Simulation summary

Formula	Space group	System	Theory	Remark	Result
hexagonal CrMg₁₅	#187	neutral vacant chromium site, Cr-rich	r2SCAN	-	E_f (unrelaxed) 0.36 eV; change in total magnetic moment 4.2 Bohr magnetons
orthorhombic Al₂Pd₂Pt	#36	-	r2SCAN	-	Pd 4d PDOS per atom integrated over occupied states 9.3; centre of gravity of the occupied Pd 4d states with respect to the Fermi energy -3.63 eV; Pt 5d PDOS per atom integrated over occupied states 9.1; centre of gravity of the occupied Pt 5d states with respect to the Fermi energy -3.82 eV; Al 3p PDOS per atom integrated over occupied states 2.1; centre of gravity of the occupied Al 3p states with respect to the Fermi energy -4.24 eV
orthorhombic Al₂AuZr	#63	-	r2SCAN	-	K0 130 GPa
hexagonal BaGe₄Rh₆	#187	-	r2SCAN	-	DOS(EF) 0.37 per eV per atom
orthorhombic AgAlSr₂	#38	-	BEEF-vdW	-	DOS within ~0.2 eV of EF 0.868 states/eV per atom; average Fermi velocity 3.897 10⁵ m/s
tetragonal CuGaO₃SSr₂	#129	vacant oxygen site, site 4f at 0.75 0.25 0.29, in the growth that favours it most	r2SCAN with HSE06 band edges	further charges may be stable	defect formation energy at mid-gap 2.66 eV
tetragonal GaNiPt₂	#139	-	r2SCAN	-	computed band gap Eg 0.0 eV
Ba3Sr2CaS6	C2/m	-	r2SCAN+rVV10 and r2SCAN	-	frequency of the strongest IR mode 175 1/cm; IR intensity of the most intense mode 887 km/mol; sum of IR intensities 4555 km/mol; maximum polar LO phonon wavenumber 287 1/cm
monoclinic GaGeY	#9	-	r2SCAN	-	average QTAIM atomic volume of Y 16.7 Å^3; average QTAIM atomic volume of Ga 20.6 Å^3; average QTAIM atomic volume of Ge 25.0 Å^3
Dy2Ti2O7	Fd-3m	-	r2SCAN	-	average QTAIM atomic volume of Dy 13.1 Å^3; average QTAIM atomic volume of Ti 6.8 Å^3; average QTAIM atomic volume of O 12.6 Å^3
monoclinic N₅Zr₄	#12	(101) slab, Zr-terminated, with Zr and 5 N beneath	r2SCAN	-	average surface stress (fxx + fyy)/2 (positive in tension) 0.1 N/m
PbFe(BO3)2	R-3	-	r2SCAN+U	-	magnetic moment on the lead atom -0.15 Bohr magnetons; magnetic moment on the iron atom 4.02 Bohr magnetons
InP3	R-3m	-	r2SCAN + SOC	The undoped crystal's own electrons and holes change the coefficient by 10 μV/K or more up to 10²¹ per cm³ at 300 K, up to 10²¹ at 600 K and up to 10²¹ at 900 K, and the second set's often at heavier doping and lower temperature too. Those values hang on the overlap, and on giving electrons and holes the same relaxation time. r2SCAN can close a real gap. HSE06 gives these bands no gap	300 K intrinsic carrier concentration 3.8e+20 cm^-3; 600 K intrinsic carrier concentration 4.1e+20 cm^-3; 900 K intrinsic carrier concentration 4.5e+20 cm^-3
Na2SnS2F2	C2/m	-	r2SCAN + SOC	-	VB spin splitting 0.00 meV; linear spin-splitting coefficient for holes 0.00 eV Å; conduction-band spin splitting 0.00 meV; spin-splitting coefficient α for conduction electrons 0.00 eV Å
cubic RuTiZn₄	#216	-	r2SCAN	-	average QTAIM atomic volume of Ti 10.8 Å^3; average QTAIM atomic volume of Ru 19.9 Å^3; average QTAIM atomic volume of Zn 12.7 Å^3
trigonal Fe₅Pb	#164	no spin	RPA@PBEsol	doubtful: it includes the strain energy of another functional's geometry	energy relative to the ferromagnetically initialized state 527.9 meV per Fe atom